We ran EAM (force field) on W3Re (P2/m, monoclinic) and found that its unit cell volume (Z = 1) is 60.42 Å³ and its volume per atom is 15.10 Å³.
We ran PBEsol on Pt4Au3Sn (I4/mmm, tetragonal) and found that its unit cell volume (Z = 2) is 260.9 Å³ and its volume per atom is 16.31 Å³.
We ran HSE06 on AgCu2Sn (Amm2, orthorhombic) and found that its unit cell volume is 257.8 Å³ and its number of formula units Z is 4.
We ran PET-OMat-S (machine-learned potential) on TaNb2AsO10 (Pm, monoclinic) and found that its unit cell volume is 231.7 Å³, its number of formula units Z is 1 and its volume per atom is 16.55 Å³.